formula & symmetry & method & cell volume V (Z = 2) [Å³] \\
\hline
Ca2Co3O8 & C2/m & SevenNet-0 (machine-learned potential) & 296.9 \\